Calculated properties

Task: estimate the r2SCAN+rVV10 result for Ra$_{2}$MgAs$_{2}$ (#72).
Answer: c-axis hole effective mass 0.31 m_e, hole effective mass along the b axis 0.56 m_e and effective hole mass parallel to a 1.0 m_e

Task: estimate the r2SCAN+rVV10 result for a film of Mo$_{2}$B(001) (I4/mcm) on PrPt$_{2}$(100) (Fd-3m).
Answer: work of separation 3.90 J/m^2, minimum distance across the interface d$_{min}$ 2.64 Å and work function of Mo$_{2}$B minus that of PrPt$_{2}$ 0.76 eV

Q: What does r2SCAN+U+rVV10 give for Na$_{2}$Cu(CO$_{3}$)$_{2}$·3H$_{2}$O (#14)?
A: The width of the fully spin-polarized energy window below the VBM is 0.30 eV and the fully spin-polarised energy range at the bottom of the conduction band is 2.41 eV.

Q: What does r2SCAN+rVV10 with HSE06 band edges give for a substitutional Mg impurity at the In site (Mg$_\text{In}$) in In$_{2}$AlSb$_{3}$ (#119) (in the growth that favours it most)?
A: The defect formation enthalpy with the Fermi energy at midgap is 0.23 eV.

Task: estimate the r2SCAN+rVV10 result for Ba$_{2}$PtAs$_{2}$ (#12).
Answer: resistivity–mean free path product along the worst axis 214 ×10⁻¹⁶ Ω m²

Q: What does r2SCAN+rVV10 give for MnZrSe$_{3}$ (#11)?
A: The elastic tensor component C$_{44}$ is 30.0 GPa, the elastic tensor component C$_{55}$ is 28.8 GPa, the elastic tensor component C$_{66}$ is 13.6 GPa, the elastic tensor component C$_{15}$ is 3.0 GPa, the elastic tensor component C$_{25}$ is -0.3 GPa and the elastic tensor component C$_{35}$ is 15.4 GPa.

Task: estimate the DFT-PBEsol result for NaLuO$_{2}$ (#194) (-1% uniaxial strain along [1-100]).
Answer: calculated band gap E$_{g}$ 3.42 eV

Q: What does DFT-r2SCAN give for Pb$_{2}$ZrTiO$_{6}$ (#6)?
A: The electron effective mass along c is 0.75 m_e and the electron effective mass along the b axis is 0.76 m_e.

Task: estimate the r2SCAN+U result for InCrO4 (Cmcm) (at 300 K).
Answer: C$_{V}$ per unit volume 2.37 MJ/(m³ K)

Q: What does DFT-r2SCAN give for BaCu$_{2}$Sn$_{2}$ (#12)?
A: The resistivity–mean free path product along the worst axis is 26.0 ×10⁻¹⁶ Ω m².

Q: What does DFT-r2SCAN give for a (11-20)-oriented surface of Gd$_{3}$WO$_{6}$(BO$_{3}$) (#173)?
A: The surface energy per unit area is 1.08 J/m^2.

Q: What does DFT-r2SCAN give for Ba2RhIrN2 (Pmmm)?
A: The ⟨q$_{Bader}$⟩(Ba) is 1.35 e, the ⟨q$_{Bader}$⟩(Rh) is -0.10 e, the ⟨q$_{Bader}$⟩(Ir) is -0.10 e and the ⟨q$_{Bader}$⟩(N) is -1.25 e.

Task: estimate the DFT-r2SCAN result for a pair made of a substitutional In impurity at the Sn site and an O monovacancy (In$_\text{Sn}$–V$_\text{O}$) in rutile SnO$_{2}$ (#136) (remark: at or just beyond a band edge in HSE06).
Answer: charge-state transition level (+/-) referenced to the VBM 1.88 eV

Task: estimate the DFT-r2SCAN result for Mg$_{2}$Pd$_{2}$Ga$_{3}$ (#12).
Answer: temperature coefficient of resistivity at room temperature 0.35 % per K, electrical resistivity at 77 K 2.6 μΩ-cm, lowest 8 nm nanowire resistivity among the three axes at room temperature 22 μΩ-cm, electronic mean free path λ at room temperature weighted by contribution to the current 11 nm, Drude relaxation time at room temperature 11 fs and Wiedemann–Franz electronic thermal conductivity at room temperature 50 W/mK

Q: What does r2SCAN+rVV10 give for Ce$_{2}$PbAt$_{2}$ (#164)?
A: The electric field gradient (EFG) V$_{zz}$ at lead nuclei is -0.40 ×10²¹ V/m², the (V$_{xx}$ − V$_{yy}$)/V$_{zz}$ at the Pb site is 0.37, the electric field gradient (EFG) V$_{zz}$ at astatine nuclei is -0.74 ×10²¹ V/m² and the (V$_{xx}$ − V$_{yy}$)/V$_{zz}$ at the At site is 0.03.

Task: estimate the r2SCAN+rVV10 result for defect chalcopyrite ZnGa$_{2}$Te$_{4}$ (at 600 K).
Answer: phonon frequency below which 50% of the heat is carried for a grain size of 100 nm 39 cm-1 and phonon frequency below which 90% of the heat is carried for a grain size of 100 nm 72 cm-1

Q: What does DFT-r2SCAN give for Nb$_{3}$Cr$_{3}$N (#227)?
A: The electric field gradient (EFG) V$_{zz}$ at niobium nuclei is 3.10 ×10²¹ V/m², the (V$_{xx}$ − V$_{yy}$)/V$_{zz}$ at the Nb site is 0.83, the Nb NQCC (absolute value) is 24.0 MHz, the highest-frequency Nb NQR line is 3.77 MHz, the electric field gradient (EFG) V$_{zz}$ at nitrogen nuclei is -0.29 ×10²¹ V/m² and the (V$_{xx}$ − V$_{yy}$)/V$_{zz}$ at the N site is 0.00.

Q: What does TASK give for LiSrAs (P-6m2)?
A: The average electron effective mass is 0.80 m_e.

Task: estimate the DFT-r2SCAN result for La$_{2}$CuAu (#26).
Answer: electric field gradient (EFG) V$_{zz}$ at copper nuclei -3.97 ×10²¹ V/m², (V$_{xx}$ − V$_{yy}$)/V$_{zz}$ at the Cu site 0.35, Cu NQCC (absolute value) 21.1 MHz and highest-frequency Cu NQR line 10.8 MHz

Q: What does DFT-r2SCAN give for Sr$_{2}$La$_{2}$MgTi$_{3}$O$_{12}$ (#14)?
A: The ΔE$_{hull}$ is 21 meV/atom, the crystal binding energy relative to isolated atoms is 6.55 eV per atom and the density is 5.59 g/cc.

Task: estimate the DFT-HSE06 result for a substitutional Mg impurity at the Sc site (Mg$_\text{Sc}$) in BaCuScS$_{3}$ (#63).
Answer: charge-state transition level (0/-) referenced to the VBM 0.03 eV and charge-state transition level (0/-) under the CBM 1.74 eV

Q: What does DFT-r2SCAN give for CrPa$_{2}$O$_{7}$ (#166)?
A: The calculated band gap E$_{g}$ is 0.00 eV.

Task: estimate the DFT-r2SCAN result for AuGaAl (#129).
Answer: reflectivity at 450 nm 56 %, reflectivity at 550 nm 46 %, reflectivity at 633 nm 57 % and reflectivity at 650 nm 61 %

Task: estimate the DFT-HSE06 result for the (100) surface of Al8SbAs7 (F-43m) (ending in half a plane of Al over 4 As, from the bulk band edges).
Answer: E$_{vac}$ − E$_{VBM}$ 5.70 eV